Computed values

| crystal | space group | case | method | minimum optical phonon frequency ω$_{min}$ at the Γ point (imaginary modes negative) [cm-1] |
|---|---|---|---|---|
| rhombohedral NiGeO$_{3}$ | R$\bar{3}$ | - | r²SCAN | 179.0 |
| Ca2ScWS3O3 | P1 | - | r²SCAN | 97.25 |
| orthorhombic Sc$_{2}$InN$_{3}$ | Immm | at a pressure of 15 GPa | BEEF-vdW | 151.4 |
| Cu2HgBrCl2I | P1 | -0.8% biaxial strain in the (001) plane | GFN1-xTB (tight binding) | 47.11 |